DFT results

Compound & Space group & Case & Theory & Result \\
\hline
CeSe2Br2 & C2/m & at 300 K & r²SCAN+rVV10 & median free path (heat carriers) 15 nm; median speed (heat carriers) 1.3 km/s; median lifetime (heat carriers) 11 ps \\
Co5Ir & C2/m & - & LDA (VWN) & density of states within about 0.2 eV of the Fermi level 1.409 states/eV per atom; spin polarisation near the Fermi level -31.91 %; largest spin moment on one atom 1.579 μB \\
CuLaRaS3 & Cmcm & - & r²SCAN+rVV10 & mean Bader basin volume (Ra) 30.2 Å³; mean Bader basin volume (La) 20.4 Å³; mean Bader basin volume (Cu) 14.2 Å³; mean Bader basin volume (S) 29.7 Å³ \\
UTm6O12 & R-3 & - & r2SCAN meta-GGA & volume 13.4 Å³/atom \\
Os(0001) on Al2O3(11−20) (corundum structure) & - & - & r²SCAN+rVV10 with HSE06 band edges & electron barrier 3.77 eV \\
ZnPdLa4 & P4/mcc & - & r2SCAN meta-GGA & cohesive energy 3.90 eV/atom; density 6.65 g/cm³ \\
HfLi2S3 & C2/m & - & r2SCAN meta-GGA & nearest neighbours (Hf–S) 2.54 Å; nearest neighbours (Li–S) 2.57 Å \\
Ga16Co47Sc & Fmm2 & - & r2SCAN meta-GGA & net magnetic moment 1.21 μB/atom \\